First-principles data

[r²SCAN+D3(BJ)-ATM] LiRuO3 (Pnma): unit cell volume = 186.5 Å³, number of formula units Z = 4
[r²SCAN] Hf3Fe2Zn (P4/mmm): conventional cell volume (6 atoms) = 98.46 Å³
[PBEsol] Ti3W3Al2C4 (P3m1): unit-cell volume = 146.0 Å³, number of atoms in the cell = 12
[r²SCAN] ScTiCoZn (P4mm): unit cell volume (Z = 1) = 62.83 Å³
[r²SCAN] RbSrHgBi (F-43m): conventional cell volume (16 atoms) = 582.9 Å³
[r²SCAN] Sc4AuSe3 (P2/c): volume of the conventional unit cell (16 atoms) = 333.1 Å³, volume per atom = 20.82 Å³
[MACE-MPA-0 (machine-learned potential)] WPt12 (Im-3): cell volume V (26 atoms) = 422.2 Å³
[HSE06+D3(BJ)] ordered In0.5Ga0.5S (P3m1): unit cell volume (8 atoms) = 183.7 Å³, volume per atom = 22.97 Å³
[r²SCAN] AcHf2NbN4 (R-3m): unit cell volume (hexagonal axes) = 314.6 Å³, number of formula units Z = 3
[PBEsol] LiMg2Pt (Fm-3m): volume of the unit cell = 257.9 Å³, number of atoms in the cell = 16
[PBEsol] SrRhAs (P63/mmc): volume of the conventional unit cell (6 atoms) = 135.0 Å³
[LDA] AlLa (Pm-3m): cell volume (2 atoms) = 51.53 Å³
[r²SCAN+U+rVV10] Pb3TiO4 (Pmc21): unit cell volume = 266.2 Å³, number of atoms in the cell = 16
[r²SCAN+SOC] BaRh2Zn (R-3m): volume of the conventional unit cell (hexagonal axes, Z = 3) = 282.3 Å³
[r²SCAN] CaLaSi2 (Pmmn): unit cell volume (8 atoms) = 198.6 Å³, volume per atom = 24.83 Å³
[r²SCAN+SOC] HfPd2In (P4/mmm): volume of the unit cell = 72.28 Å³, number of atoms in the cell = 4
[r²SCAN+D4] LiAgBi2O6 (R3): volume of the unit cell (hexagonal axes) = 403.8 Å³, number of formula units Z = 3
[r²SCAN] ZrNbC2 (R-3m): cell volume V (hexagonal axes, 12 atoms) = 145.0 Å³
[r²SCAN] RaYbSi4N7 (P63mc): unit cell volume (Z = 2) = 313.3 Å³, volume per atom = 12.05 Å³
[LDA] rocksalt tin monoselenide (Fm-3m): conventional cell volume = 210.0 Å³, number of formula units Z = 4
[r²SCAN] BiMgO2Br (P21/m): unit cell volume (10 atoms) = 197.0 Å³
[PBE] PZT 50/50 (Pb2ZrTiO6) (P4mm): unit cell volume (10 atoms) = 142.7 Å³
[vdW-DF3-opt2] Bi2SnSe4 (R-3m): unit cell volume (hexagonal axes, 21 atoms) = 595.1 Å³
[r²SCAN] YPdCu4 (R3m): volume of the conventional unit cell (hexagonal axes, Z = 3) = 269.2 Å³
[r²SCAN+U] SrGaUO5 (C2/c): unit cell volume (32 atoms) = 492.2 Å³
[HSE06] YInO3 (Pnma): unit-cell volume = 257.6 Å³, number of atoms in the cell = 20, volume per atom = 12.88 Å³
[LDA] InGaSe2I2 (P1): cell volume = 186.7 Å³, number of atoms in the cell = 6
[PBEsol+D3] Ag2Li2OI2 (I4/mmm): unit cell volume (14 atoms) = 284.9 Å³, volume per atom = 20.35 Å³
[SevenNet-l3i5 (machine-learned potential)] VCo2NiSi2 (P21/m): unit cell volume = 138.4 Å³, number of atoms in the cell = 12
[optB86b-vdW] CuPt-ordered InGaP2 (R3m): unit cell volume (hexagonal axes) = 278.2 Å³, number of formula units Z = 3
[r²SCAN+rVV10] YPSe4 (P21/c): volume of the unit cell = 649.7 Å³, number of formula units Z = 4
[PBEsol] Ti5SnSi2 (I4/mcm): volume of the conventional unit cell (Z = 4) = 517.2 Å³